L21 AsCo2Mn by r2SCAN meta-GGA => real part of the dielectric constant at a wavelength of 633 nm 18, imaginary part of the dielectric function at 633 nm 9.1
As4Cu2SiSn [#82] by r2SCAN meta-GGA => real part of the dielectric constant at a wavelength of 633 nm 2.5, imaginary part of the dielectric function at 633 nm 6.8
AgBaGe2 [#63] by r2SCAN meta-GGA => real part of the dielectric constant at a wavelength of 633 nm 2.7, imaginary part of the dielectric function at 633 nm 14
FeMn4Zr5 [#123] by r2SCAN meta-GGA => real part of the dielectric constant at a wavelength of 633 nm -1.2, imaginary part of the dielectric function at 633 nm 12
Mg4Ru [#87] by r2SCAN meta-GGA => real part of the dielectric constant at a wavelength of 633 nm 5.7, imaginary part of the dielectric function at 633 nm 15
GePd2Sb [#26] by r2SCAN meta-GGA => real part of the dielectric constant at a wavelength of 633 nm -5.4, imaginary part of the dielectric function at 633 nm 18
PdSc2Si3 [#8] by r2SCAN meta-GGA => real part of the dielectric constant at a wavelength of 633 nm 0.08, imaginary part of the dielectric function at 633 nm 20
Ga16Os7Zr6 [#225] by r2SCAN meta-GGA => real part of the dielectric constant at a wavelength of 633 nm -5.2, imaginary part of the dielectric function at 633 nm 20
Ca2Cu3Ge4Zn [#115] by r2SCAN meta-GGA => real part of the dielectric constant at a wavelength of 633 nm -4.2, imaginary part of the dielectric function at 633 nm 7.6
LaCuSb2 [P4/nmm] by r2SCAN+rVV10 => real part of the dielectric constant at a wavelength of 633 nm 7.7, imaginary part of the dielectric function at 633 nm 14
TiMnCu4Al2 [P4/mmm] by r2SCAN meta-GGA => real part of the dielectric constant at a wavelength of 633 nm 2.3, imaginary part of the dielectric function at 633 nm 16
Ge2Pd2Pt3 [#12] by r2SCAN meta-GGA => real part of the dielectric constant at a wavelength of 633 nm -2.3, imaginary part of the dielectric function at 633 nm 16
InN2PTi4 [#187] by r2SCAN meta-GGA => real part of the dielectric constant at a wavelength of 633 nm 2.1, imaginary part of the dielectric function at 633 nm 23
La2MgNi2 [#65] by r2SCAN meta-GGA => real part of the dielectric constant at a wavelength of 633 nm -5.5, imaginary part of the dielectric function at 633 nm 17
Ga4Zn3 [#148] by r2SCAN meta-GGA => real part of the dielectric constant at a wavelength of 633 nm -52, imaginary part of the dielectric function at 633 nm 15
Mo2Nb4Ti3 [#12] by r2SCAN meta-GGA => real part of the dielectric constant at a wavelength of 633 nm -4.6, imaginary part of the dielectric function at 633 nm 27